Computed values

We ran r2SCAN+SOC on ZrAl2 (space group P6222, #180) and found that its volume of the unit cell is 173.8 Å³ and its number of atoms in the cell is 9.
We ran rev-vdW-DF2 on TaMoS4 (space group C2/m, #12) and found that its cell volume is 446.3 Å³ and its number of atoms in the cell is 24.
When PbNbS2 (space group P-6m2, #187) is calculated with r²SCAN, the unit-cell volume (8 atoms) is 172.2 Å³.
When AgInTe2 (space group Pna21) is calculated with MACE-MPA-0 (machine-learned potential), the cell volume (16 atoms) is 562.5 Å³ and the volume per atom is 35.16 Å³.
When lacunar spinel V4GaSe8 (space group F-43m, #216) is calculated with r²SCAN, the unit-cell volume (Z = 4) is 1062 Å³.
We ran PBE on KCuNb2O6 (space group R32, #155) and found that its cell volume (hexagonal axes, 30 atoms) is 364.5 Å³.
When SnO2 (space group Pnma, #62) is calculated with SevenNet-l3i5 (machine-learned potential), the unit-cell volume is 147.0 Å³ and the number of formula units Z is 4.
We ran r²SCAN on Ba2AuTaO6 (space group P21/m, #11) and found that its cell volume (Z = 2) is 300.6 Å³.
When MgFeMo2O8 (space group C2/m, #12) is calculated with r2SCAN+U, the cell volume is 651.8 Å³ and the number of atoms in the cell is 48.
When FePt (space group P4/nmm, #129) is calculated with HSE06 (remark: doubtful: it relaxed to a cell whose proportions differ from the given one's by over 8%), the unit cell volume is 56.35 Å³ and the number of formula units Z is 2.
When PbCd2O4 (space group Pbam, #55) is calculated with r²SCAN, the unit cell volume (14 atoms) is 187.7 Å³.
We ran r²SCAN on RuSb (space group Pnma, #62) and found that its volume of the conventional unit cell is 148.0 Å³ and its number of formula units Z is 4.
When CuAg5 (space group Cmmm, #65) is calculated with EAM (force field), the conventional cell volume (12 atoms) is 194.9 Å³ and the volume per atom is 16.24 Å³.
We ran HSE06 on huntite-type YGa3(BO3)4 and found that its unit cell volume (hexagonal axes) is 575.4 Å³, its number of atoms in the cell is 60 and its volume per atom is 9.590 Å³.
We ran PET-MAD-S 1.6 (machine-learned potential) on LiMgAs (space group P4/nmm, #129) and found that its unit-cell volume is 104.5 Å³ and its number of formula units Z is 2.
When Ta2Co3Cu (space group R-3m) is calculated with PBEsol, the volume of the unit cell (hexagonal axes) is 223.9 Å³, the number of atoms in the cell is 18 and the volume per atom is 12.44 Å³.
When PtAg (space group Pmmn) is calculated with HSE06 (remark: doubtful), the cell volume (4 atoms) is 64.85 Å³.
When CuAl (space group P4/mmm) is calculated with PBEsol, the conventional cell volume (2 atoms) is 25.92 Å³ and the volume per atom is 12.96 Å³.
When Zr3S5Se (space group P3m1) is calculated with PBE+D3(BJ) (remark: doubtful), the conventional cell volume (9 atoms) is 200.0 Å³.
We ran PBE+D3(BJ) on ordered W0.5Mo0.5SSe (space group P-6m2, #187) and found that its volume of the conventional unit cell is 111.2 Å³ and its number of atoms in the cell is 6.
When Fe3Pt2Ni (space group P4/mmm, #123) is calculated with PET-OMat-S (machine-learned potential), the unit-cell volume (6 atoms) is 76.75 Å³.
When GeSnC (space group Imma, #74) is calculated with r²SCAN, the cell volume is 243.3 Å³, the number of atoms in the cell is 12 and the volume per atom is 20.27 Å³.
We ran r²SCAN on AuMoN (space group P-31m, #162) and found that its cell volume is 930.2 Å³ and its number of formula units Z is 24.
When Zr3GeO8 (space group R-3m, #166) is calculated with rigid-ion Morse (force field), the unit cell volume (hexagonal axes) is 379.5 Å³ and the number of atoms in the cell is 36.
When Cs2LaBiTe4 (space group P2/m, #10) is calculated with PET-OMat-S (machine-learned potential), the volume of the conventional unit cell is 346.2 Å³ and the number of atoms in the cell is 8.
When Cs2Cu2P6O18·8H2O (space group P-1, #2) is calculated with r2SCAN+U, the unit cell volume is 595.9 Å³, the number of atoms in the cell is 52 and the volume per atom is 11.46 Å³.
We ran MACE-MPA-0 (machine-learned potential) on Cs4Br3Cl (space group Im-3m) and found that its volume of the unit cell is 655.2 Å³, its number of formula units Z is 2 and its volume per atom is 40.95 Å³.
When Co2HfZr2S8 (space group C2/m) is calculated with r²SCAN (remark: doubtful: a missing or small moment may come from starting with too little spin, or none), the cell volume is 484.3 Å³, the number of formula units Z is 2 and the volume per atom is 18.63 Å³.
We ran rSCAN on SiIn (space group I-4m2, #119) and found that its unit-cell volume is 84.62 Å³ and its number of atoms in the cell is 4.
We ran MACE-MPA-0+D3(BJ) (machine-learned potential) on InGa5Al2N8 (space group I-4m2, #119) and found that its volume of the conventional unit cell is 372.9 Å³ and its number of formula units Z is 2.
When HfVS4 (space group P2/m, #10) is calculated with PBE+D3(BJ), the cell volume V is 113.1 Å³ and the number of formula units Z is 1.
We ran PBEsol on ordered CaGa2Sn0.5Ge0.5 (space group Cmmm, #65) and found that its cell volume is 327.8 Å³, its number of atoms in the cell is 16 and its volume per atom is 20.49 Å³.